Computed values

Formula; Symmetry; Method; Remark; Result
MgNi3C; Pm-3m; r2SCAN; -; total spin moment per formula unit 0.49 μB
tetragonal Cu2AuNbSe4; P-42m; r2SCAN; -; net magnetic moment 0.00 μB per formula unit
Mo3Pd2; I4/mmm; r2SCAN; -; magnetic moment per formula unit 0.00 μB
RhCuF6; Cm; r2SCAN; another spin order may be lower; total magnetic moment 2.00 μB per formula unit
orthorhombic Li3MnO3F; Pmmm; r2SCAN+U; -; net magnetic moment per formula unit 0.00 μB
NbAs3O8; Pc; r2SCAN; -; magnetic moment 0.00 μB per formula unit
Cs2PtHg; Fm-3m; r2SCAN; -; magnetic moment 0.00 μB per formula unit
orthorhombic Ti3PdPt2Zn2Al; Amm2; r2SCAN; -; magnetic moment 0.49 μB per formula unit
TiGa3O6; R3; PBEsol; another spin order may be lower; magnetic moment 0.94 μB per formula unit
RbLiSn2; R-3m; r2SCAN+rVV10; -; net magnetic moment per formula unit 0.00 μB
monoclinic Bi3IrI2; C2/m; r2SCAN+rVV10; -; magnetic moment 0.00 μB/formula unit
rhombohedral Rb3LaI2Br4; R-3m; HSEsol; -; net magnetic moment 0.00 μB per formula unit
monoclinic Fe2Pt3Ni; P2/m; RPBE; another spin order may be lower; net moment 7.88 μB/formula unit
Sr4Cu; Pm-3m; r2SCAN; -; net moment 0.1 μB/formula unit
monoclinic NiSiP; P21/c; r2SCAN; -; total magnetic moment per formula unit 0.00 μB
orthorhombic AgHgSeF; Pmma; r2SCAN; -; magnetic moment per formula unit 0.00 μB
rhombohedral Mg2MoNi9; R3m; r2SCAN; -; magnetic moment 1.57 μB/formula unit
monoclinic Tl2ScNpS4; P2/m; r2SCAN+rVV10; -; magnetic moment 0.00 μB/formula unit
rhombohedral AgAu; R-3m; r2SCAN; -; net magnetic moment 0.00 μB per formula unit
monoclinic K3ScNp2Te6; C2/m; r2SCAN+rVV10; -; total spin moment 0.00 μB/formula unit
B2 CoTi; Pm-3m; revTPSS; doubtful; magnetic moment 0.89 μB per formula unit
rhombohedral CoNi; R-3m; PBEsol; -; net moment per formula unit 2.25 μB
TiBi2FeO6; R3; rev-vdW-DF2+U; another spin order may be lower; total magnetic moment 4.0 μB per formula unit
tetragonal CuAlBr4; P-42c; rev-vdW-DF2; -; magnetic moment 0.00 μB per formula unit
AlSiC2; P-3m1; r2SCAN; -; net magnetic moment 0.00 μB per formula unit
monoclinic La4TiPS2; P2/m; r2SCAN; another spin order may be lower; net moment 3.49 μB/formula unit
NbNiB; Pnma; r2SCAN; -; total magnetic moment per formula unit 0.00 μB
monoclinic MnO(SeO4); C2/c; r2SCAN+U; -; magnetic moment 0.00 μB per formula unit
orthorhombic Tl2MoF5; Pnma; r2SCAN+U; -; magnetic moment 0.00 μB per formula unit
rhombohedral Mo2CrN3; R-3; PBEsol; -; magnetic moment 0.40 μB per formula unit
orthorhombic La2InAl2Sn; Imm2; r2SCAN; -; total magnetic moment per formula unit 0.00 μB
Sr2FeRuO6; I4/mmm; r2SCAN; -; magnetic moment 0.00 μB per formula unit